DFT results

Y2Ni3RhGe4 (space group P-4m2) was studied in r²SCAN, where its energy above hull equals 7 meV/atom, its cohesive energy equals 5.08 eV/atom, its states at Fermi level equals 0.43 per eV per atom, its unenhanced Sommerfeld coefficient equals 10.1 mJ/(mol K²) and its density equals 7.70 g/cm³.
SrNi2Rh (space group R3m) was studied in r²SCAN, where its energy above hull equals 64 meV/atom, its cohesive energy equals 4.20 eV/atom, its states at Fermi level equals 0.87 per eV per atom, its unenhanced Sommerfeld coefficient equals 8.24 mJ/(mol K²) and its density equals 6.48 g/cm³.
Within r²SCAN, FeTh2Se5 (space group C2/c) is found to have a vibrational entropy (50 K) of 46.4 J/(mol K), a vibrational entropy (100 K) of 129.6 J/(mol K), a vibrational entropy (200 K) of 248.0 J/(mol K), a vibrational entropy (298 K) of 324.0 J/(mol K), a vibrational entropy (600 K) of 460.8 J/(mol K) and a vibrational entropy (1000 K) of 562.4 J/(mol K).
Within PBEsol+DMFT, a CaTi2N3(0 1 0) slab (space group Immm) (slab thickness = 4.1 Å) is found to have an electronic heat capacity coefficient γ of 10.776 mJ/(mol K²).
Within r²SCAN, TmCuSb2 (space group P4/nmm) (remark: 4f levels left out) is found to have an energy above hull of 16 meV/atom, a states at Fermi level of 0.30 per eV per atom, an unenhanced Sommerfeld coefficient of 2.80 mJ/(mol K²), a density of 8.91 g/cm³ and a formation energy with spin-orbit coupling of -0.640 eV/atom.
Within r²SCAN, Al2CS (space group P-4m2) is found to have a vibrational entropy (50 K) of 1.6 J/(mol K), a vibrational entropy (100 K) of 10.4 J/(mol K), a vibrational entropy (200 K) of 36.8 J/(mol K), a vibrational entropy (298 K) of 62.8 J/(mol K), a vibrational entropy (600 K) of 120.8 J/(mol K) and a vibrational entropy (1000 K) of 169.2 J/(mol K).
FeCoP2 (space group Pmn21) was studied in r²SCAN, where its energy above hull equals 1 meV/atom, its cohesive energy equals 4.52 eV/atom, its states at Fermi level equals 0.24 per eV per atom, its unenhanced Sommerfeld coefficient equals 2.28 mJ/(mol K²) and its density equals 6.58 g/cm³.
CoMn2S4 (space group Fd-3m) was studied in r²SCAN, where its energy above hull equals 4 meV/atom, its cohesive energy equals 4.12 eV/atom, its states at Fermi level equals 0.34 per eV per atom, its unenhanced Sommerfeld coefficient equals 5.60 mJ/(mol K²) and its density equals 4.06 g/cm³.